{"formula": "MoW3", "sg": "Pm-3m", "xc": "DFT-PBE", "unit cell volume [Å³]": 65.48, "number of formula units Z": 1}
{"formula": "Mg3Ni4Pd2Sb3", "sg": "Imm2", "xc": "DFT-HSE06", "unit cell volume (Z = 2) [Å³]": 364.9, "volume per atom [Å³]": 15.20}
{"formula": "CdCl3Na", "sg": "R-3", "xc": "r²SCAN+rVV10", "unit cell volume (hexagonal axes, Z = 6) [Å³]": 725.7}
{"formula": "GaInS3", "sg": "Cm", "xc": "PET-OMAD-S (machine-learned potential)", "unit cell volume [Å³]": 420.7, "number of atoms in the cell": 20, "volume per atom [Å³]": 21.03}
{"formula": "H5LiO6Te", "sg": "P1", "xc": "DFT-PBE", "unit cell volume [Å³]": 123.4, "number of atoms in the cell": 13}
{"formula": "Ti4C3Te", "sg": "P63/mmc", "xc": "DFT-r2SCAN", "unit cell volume (Z = 2) [Å³]": 200.0}
{"formula": "FeIr4Mn3", "sg": "Pmmm", "xc": "DFT-r2SCAN", "unit cell volume (8 atoms) [Å³]": 108.1}
{"formula": "zirconium tin carbide MAX phase", "sg": "P63/mmc", "xc": "DFT-r2SCAN", "unit cell volume [Å³]": 144.6, "number of atoms in the cell": 8, "volume per atom [Å³]": 18.08}
{"formula": "CTiZr", "sg": "C2/m", "xc": "PET-OMAD-S (machine-learned potential)", "remark": "doubtful: this method may have relaxed the cell to another structure than the given one", "unit cell volume (12 atoms) [Å³]": 179.0, "volume per atom [Å³]": 14.92}
{"formula": "calcium plumbate (Ca2PbO4)", "sg": "Pbam", "xc": "DFT-r2SCAN", "unit cell volume (Z = 2) [Å³]": 193.2}
{"formula": "IrSb", "sg": "Fm-3m", "xc": "DFT-PBEsol", "unit cell volume (Z = 4) [Å³]": 155.5}
{"formula": "SeSn2Te4Zn3", "sg": "Cm", "xc": "DFT-PBEsol", "unit cell volume (20 atoms) [Å³]": 578.7}
{"formula": "Sc4SbAsTe2", "sg": "P2/m", "xc": "DFT-r2SCAN", "unit cell volume [Å³]": 194.2, "number of atoms in the cell": 8}
{"formula": "Mg4ZnO5", "sg": "C2/m", "xc": "DFT-HSE06", "unit cell volume [Å³]": 187.4, "number of formula units Z": 2}
{"formula": "HfPtGe", "sg": "Pnma", "xc": "DFT-r2SCAN", "unit cell volume (Z = 4) [Å³]": 201.5}
{"formula": "Ti8Ir4PtAu3Zn2", "sg": "Amm2", "xc": "DFT-r2SCAN", "unit cell volume [Å³]": 562.0, "number of atoms in the cell": 36}